Simulation summary

InHO in P-1 was studied in r²SCAN+D3(BJ), where its conventional cell volume equals 89.22 Å³ and its number of formula units Z equals 2. Ag2K3Cl6 in I4/mmm, #139 was studied in r²SCAN+rVV10, where its cell volume V (22 atoms) equals 608.7 Å³. Ag2LaPtGa in I4mm was studied in r2SCAN meta-GGA, where its unit cell volume (10 atoms) equals 207.6 Å³ and its volume per atom equals 20.76 Å³. Within r2SCAN meta-GGA, Ni2PtRu2Si10 in R3m, #160 is found to have a unit-cell volume (hexagonal axes, Z = 3) of 645.1 Å³ and a volume per atom of 14.33 Å³.